Calculated properties

formula	symmetry	method	result
Ge2BiSbTe5	Cm	PET-OMat-S (machine-learned potential)	unit cell volume 600.6 Å³; number of atoms in the cell 18
K2TeBr4I2	I4/m	LDA	volume of the unit cell 586.6 Å³; number of formula units Z 2
In4Fe3	C2/m	PET-OMat-S (machine-learned potential)	volume of the unit cell (14 atoms) 273.4 Å³; volume per atom 19.53 Å³
C15 V2Ta	-	rMS-RPBEl	conventional cell volume 358.6 Å³; number of atoms in the cell 24
NiPt3Si4	Pm	PBE	unit cell volume 116.8 Å³; number of atoms in the cell 8
Sb2Te3	Pnma	PBE+D4	unit-cell volume (Z = 4) 631.9 Å³
Li3TeF	Pm-3m	HSE06	cell volume 73.35 Å³; number of formula units Z 1
Cs2MnO4	Cc	r²SCAN+U	cell volume 600.6 Å³; number of atoms in the cell 28; volume per atom 21.45 Å³
Cs2AgF4	Cmce	LAK	conventional cell volume 597.0 Å³; number of atoms in the cell 28
Zn3Ni	I4/mmm	r2SCAN	cell volume V 100.6 Å³; number of formula units Z 2; volume per atom 12.57 Å³
TiO2(B)	C2/m	r2SCAN	cell volume (24 atoms) 285.4 Å³
Nb2O5	I4/mmm	PBEsol	conventional cell volume 264.3 Å³; number of formula units Z 2
Pt3CoNb4Si4	Pm	PBEsol	volume of the unit cell 173.7 Å³; number of atoms in the cell 12
InAl3	Pmmm	PET-OMat-S (machine-learned potential)	volume of the conventional unit cell (4 atoms) 77.98 Å³
WSc3N5	Pnma	r2SCAN	cell volume (Z = 4) 430.2 Å³
Cd4STe3	P3m1	GAM	cell volume 284.2 Å³; number of formula units Z 1
Nb3S7	P-6	PBE	volume of the conventional unit cell 424.8 Å³; number of formula units Z 2; volume per atom 21.24 Å³
InKS2	R-3m	r²SCAN+rVV10	unit cell volume (hexagonal axes) 283.3 Å³; number of atoms in the cell 12
PbZn3Se3Te	Pmm2	LDA	cell volume (8 atoms) 211.6 Å³
Sn2Nb2S7Se	P3m1	rev-vdW-DF2	unit cell volume (12 atoms) 253.6 Å³
Ga2Hf	I4_1/amd	PBE	unit cell volume 423.6 Å³; number of formula units Z 8
Ag3Si5As6	I-43m	r²SCAN+rVV10	volume of the conventional unit cell 1149 Å³; number of formula units Z 4
PtAl3Mo4	Fmm2	PBEsol	cell volume 480.2 Å³; number of formula units Z 4; volume per atom 15.01 Å³
Ti2GeN	R-3m	r²SCAN+SOC	conventional cell volume (hexagonal axes, 12 atoms) 155.4 Å³